DFT results

When Mg2ZrZn (Pmma) is calculated with DFT-r2SCAN, the energy above the convex hull is 71 meV/atom, the E_coh per atom is 2.74 eV/atom, the DOS(EF) is 0.40 per eV per atom, the Sommerfeld parameter γ from the bare DOS at EF is 3.80 mJ/(mol K²) and the density is 4.28 g/cm3.
When Nd2Bi (I4/mmm) is calculated with r²SCAN+rVV10, the energy above the convex hull is 0.0 meV/atom, the DOS(EF) is 0.81 per eV per atom, the Sommerfeld parameter γ from the bare DOS at EF is 5.70 mJ/(mol K²), the density is 8.69 g/cm3, the total mag. moment w/o 4f contribution is 0.77 μB per formula unit and the ΔEf with SOC is -0.842 eV/atom.
When Ca6Sn2Ge (P-62m) is calculated with DFT-r2SCAN, the vib. entropy (50 K) is 44.1 J/(mol K), the vib. entropy (100 K) is 134.1 J/(mol K), the vib. entropy (200 K) is 266.4 J/(mol K), the vib. entropy (298 K) is 351.0 J/(mol K), the vib. entropy (600 K) is 504.9 J/(mol K) and the vib. entropy (1000 K) is 619.2 J/(mol K).
We ran DFT-r2SCAN on YSc2Ru (P4/mmm) and found that its energy above the convex hull is 63 meV/atom, its E_coh per atom is 4.94 eV/atom, its DOS(EF) is 0.97 per eV per atom, its Sommerfeld parameter γ from the bare DOS at EF is 9.16 mJ/(mol K²) and its density is 5.12 g/cm3.
When Y6Te2Se (C2/m) is calculated with r²SCAN+rVV10, the energy above the convex hull is 34 meV/atom, the E_coh per atom is 4.90 eV/atom, the DOS(EF) is 0.55 per eV per atom, the Sommerfeld parameter γ from the bare DOS at EF is 11.70 mJ/(mol K²), the density is 5.73 g/cm3 and the ΔEf with SOC is -1.143 eV/atom.
When Mg2TiSn (P4/mmm) is calculated with DFT-r2SCAN, the energy above the convex hull is 41 meV/atom, the E_coh per atom is 3.05 eV/atom, the DOS(EF) is 0.27 per eV per atom, the Sommerfeld parameter γ from the bare DOS at EF is 2.56 mJ/(mol K²), the density is 4.45 g/cm3 and the ΔEf with SOC is -0.205 eV/atom.
When AgIrAsO6 (P-31c) is calculated with DFT-r2SCAN, the isochoric molar heat capacity at 50 K is 31.5 J/(mol K), the isochoric molar heat capacity at 100 K is 70.2 J/(mol K), the isochoric molar heat capacity at 200 K is 132.3 J/(mol K), the isochoric molar heat capacity at 298 K is 169.2 J/(mol K), the isochoric molar heat capacity at 600 K is 207.0 J/(mol K) and the isochoric molar heat capacity at 1000 K is 217.8 J/(mol K).
When NiIr2Pt (Pmm2) is calculated with DFT-r2SCAN, the energy above the convex hull is 72 meV/atom, the E_coh per atom is 6.14 eV/atom, the DOS(EF) is 1.16 per eV per atom, the Sommerfeld parameter γ from the bare DOS at EF is 10.92 mJ/(mol K²), the density is 19.38 g/cm3 and the ΔEf with SOC is 0.002 eV/atom.
When CaPdZn3 (Cmcm) is calculated with DFT-r2SCAN, the energy above the convex hull is 94 meV/atom, the E_coh per atom is 2.50 eV/atom, the DOS(EF) is 0.48 per eV per atom, the Sommerfeld parameter γ from the bare DOS at EF is 5.60 mJ/(mol K²) and the density is 6.21 g/cm3.
When NbMo (Imma) is calculated with PET-OMAD-S (machine-learned potential), the lowest optical-branch frequency at the BZ center (negative for an imaginary mode) is 173.9 1/cm, the mean linear expansion coefficient α at room temperature is 6.038 ppm/°C, the Grüneisen parameter at room temperature is 1.534, the Cp at room temperature is 47.10 J/(mol K) and the S(298.15 K) is 60.16 J/(mol K).
We ran r²SCAN+rVV10, harmonic, at constant volume on NiSbAs (P213) and found that its harmonic phonon specific heat Cph at 298 K using the r2SCAN functional is 70.2 J/(mol K).
We ran DFT-r2SCAN on ZrTiN2 (P4/mmm) and found that its vib. entropy (50 K) is 2.4 J/(mol K), its vib. entropy (100 K) is 14.8 J/(mol K), its vib. entropy (200 K) is 46.4 J/(mol K), its vib. entropy (298 K) is 74.4 J/(mol K), its vib. entropy (600 K) is 135.2 J/(mol K) and its vib. entropy (1000 K) is 184.0 J/(mol K).